DFT results

r2SCAN+rVV10 gives melt-quenched amorphous Se₀.₅₉As₀.₁₈Ge₀.₁₆P₀.₀₇ (remark: a learned potential made the glass; this method failed its lab check; its conductivities tend to be low) a thermal conductivity at 100 K from Allen-Feldman theory of 0.130 W m⁻¹ K⁻¹, a thermal conductivity at 150 K from Allen-Feldman theory of 0.139 W m⁻¹ K⁻¹, a thermal conductivity at 200 K from Allen-Feldman theory of 0.143 W m⁻¹ K⁻¹, a thermal conductivity at 250 K from Allen-Feldman theory of 0.145 W m⁻¹ K⁻¹, a thermal conductivity at 400 K from Allen-Feldman theory of 0.147 W m⁻¹ K⁻¹ and a thermal conductivity at 500 K from Allen-Feldman theory of 0.148 W m⁻¹ K⁻¹.

r2SCAN+rVV10 predicts that amorphous Ga45In45Zn10 oxide (remark: a learned potential made the glass; this method failed its lab check; its conductivities tend to be low) has a thermal conductivity at 600 K from Allen-Feldman theory of 0.934 W m⁻¹ K⁻¹.

r2SCAN+rVV10 gives amorphous Si38H35C27 at 2.136 g/cm³ (remark: a learned potential made the glass; the alloy has partly unmixed; this method failed its lab check; its conductivities tend to be low) a thermal conductivity at 600 K from Allen-Feldman theory of 0.883 W m⁻¹ K⁻¹.

r2SCAN+rVV10 gives melt-quenched amorphous Ge₀.₅Te₀.₂₃S₀.₁₇Sn₀.₁ (remark: a learned potential made the glass; this method failed its lab check; its conductivities tend to be low) a thermal conductivity at 100 K from Allen-Feldman theory of 0.181 W m⁻¹ K⁻¹, a thermal conductivity at 150 K from Allen-Feldman theory of 0.194 W m⁻¹ K⁻¹, a thermal conductivity at 200 K from Allen-Feldman theory of 0.199 W m⁻¹ K⁻¹, a thermal conductivity at 250 K from Allen-Feldman theory of 0.202 W m⁻¹ K⁻¹, a thermal conductivity at 400 K from Allen-Feldman theory of 0.205 W m⁻¹ K⁻¹ and a thermal conductivity at 500 K from Allen-Feldman theory of 0.206 W m⁻¹ K⁻¹.